monoclinic ZrSi2 (zirconium silicide) (P2_1/m, #11) / r²SCAN / θ_D from elastic constants: 579.9 K [experiment: ZrSi2 (Cmcm): Debye temperature = 678 K]
Cu2InAlS2Te2 (P1) / PET-MAD-S 1.6 (machine-learned potential) / θ_D from elastic constants: 255.6 K
cubic ScHfRuCu intermetallic (F-43m, #216) / GGA-PBEsol / θ_D from elastic constants: 300.1 K
YLuH4S4Cl2 (Pm) / PET-MAD-S 1.6 (machine-learned potential) / θ_D from elastic constants: 236.0 K
orthorhombic Mg2ZnCdSn2O8 (Imm2, #44) / PBE0 / θ_D from elastic constants: 476.8 K
monoclinic Pb5STe4 (C2/m, #12) / GGA-PBEsol / θ_D from elastic constants: 189.5 K
orthorhombic Ta4IrCu3 intermetallic (Pmmm, #47) / GGA-PBEsol / θ_D from elastic constants: 281.8 K
monoclinic RbCN (Cc) / PET-OMat-S (machine-learned potential) / θ_D from elastic constants: 160.9 K
orthorhombic Hf3VCo2Ge3 (hafnium vanadium cobalt germanide) (Amm2, #38) / GGA-PBEsol / θ_D from elastic constants: 363.6 K
tetragonal YAgS2 (yttrium silver sulfide) (P-42_1m, #113) / GGA-PBEsol / θ_D from elastic constants: 304.3 K
WAu3 (Pmmn) / r²SCAN / θ_D from elastic constants: 210.3 K
rhombohedral WN2 (tungsten nitride) (R-3m, #166) / HSE06 / θ_D from elastic constants: 359.8 K
monoclinic La2ZnSi (lanthanum zinc silicide) (P2_1/m, #11) / GGA-PBEsol / θ_D from elastic constants: 183.5 K
monoclinic CuAl2S3Br (Cm, #8) / GGA-PBEsol / θ_D from elastic constants: 323.4 K
monoclinic Mo4Mn5CrNi2 intermetallic (C2/m, #12) / GGA-PBEsol / θ_D from elastic constants: 556.3 K
orthorhombic Ag2BiSb (silver bismuth antimonide) (Pmma, #51), (1+1) SL / PET-OMAD-S (machine-learned potential) (remark: doubtful: it relaxed to a cell whose proportions differ from the given one's by over 8%) / θ_D from elastic constants: 159.4 K